Simulation summary

Li2BaGeS4 in I-42m was studied in r²SCAN, where its cell volume (Z = 2) equals 361.9 Å³.